(103) Ir1 Lu1 Pt1 Si2 surface (P4/nmm, No. 129) | r2SCAN | specific surface energy: 1.71 J/m2
Sn3 Sr3 Zn2 (Cmcm, No. 63) | r2SCAN | total DOS at the Fermi energy calculated with SOC: 0.08 per eV per atom
Br4 Fe1 Na1 (P$\bar{4}$2c, No. 112) | r²SCAN+U+rVV10 | Fe–Br nearest-neighbor distance: 2.36 Å | Na–Br nearest-neighbor distance: 2.79 Å
low-temperature monoclinic BaBiO$_{3}$ (P2$_{1}$/c, No. 14), free carriers (electrons) | HSE06+SOC | maximum power factor divided by relaxation time at 300 K: 6.0 ×10¹⁰ W/(m K² s) | maximum power factor divided by relaxation time at 600 K: 21 ×10¹⁰ W/(m K² s) | maximum power factor divided by relaxation time at 900 K: 40 ×10¹⁰ W/(m K² s)
Na3 Se4 V1 (Imm2, No. 44), using the Ag$_{3}$VSe$_{4}$ cell parameters | vdW-DF-cx | net spin moment: 0.01 μ_B/atom
C$_{12}$H$_{9}$Br$_{2}$IN$_{2}$Zn (P$\bar{1}$, No. 2) | HSE06 | calculated energy band gap: 2.61 eV
Cd6 Ni1 (R$\bar{3}$m, No. 166), using the NiAg$_{6}$ cell parameters | r2SCAN | avg. NN distance r$_{NN}$: 2.666 Å | average Cd-site bond length (first coordination sphere): 2.918 Å
In1 Sn3 Y2 (Cmmm, No. 65) | r2SCAN | optical reflectivity R at 450 nm: 58 % | optical reflectivity R at 550 nm: 57 % | optical reflectivity R at 633 nm: 59 % | optical reflectivity R at 650 nm: 60 %
Mg4P6N12S (I-43m), Tb on Mg's site, in the growth that favours it most | r²SCAN with HSE06 band edges | formation energy E$_{f}$ of the defect with charge +1 for a Fermi level at the top of the valence band: -2.07 eV | formation energy E$_{f}$ of the defect with charge 0 for a Fermi level at the top of the valence band: 3.20 eV | formation energy E$_{f}$ of the defect with charge -2 for a Fermi level at the top of the valence band: 14.73 eV | formation energy E$_{f}$ of the defect with charge -3 for a Fermi level at the top of the valence band: 19.51 eV
Br1 H2 Nd1 O2 (P2$_{1}$/m, No. 11) | HSE06 (remark: 4f levels left out) | calculated minimum direct band gap: 5.43 eV | calculated electronic band gap E$_{g}$ with SOC included: 5.29 eV
Al2 Pt4 Th1 Ti1 (R$\bar{3}$m, No. 166) | r2SCAN | magnitude of the Ti quadrupole coupling constant: 12.7 MHz | highest zero-field quadrupole resonance frequency of the Ti nuclei: 2.73 MHz | V$_{zz}$(Al): 1.29 ×10²¹ V/m² | η$_{Q}$(Al): 0.00 | magnitude of the Al quadrupole coupling constant: 4.58 MHz | highest zero-field quadrupole resonance frequency of the Al nuclei: 1.37 MHz
Cu3 Sn1 (P6$_{3}$/mmc, No. 194), hafnium replacing copper, 1 out of 18 | optB88-vdW (remark: doubtful: it includes the strain energy of another functional's geometry) | substitution energy: 0.10 eV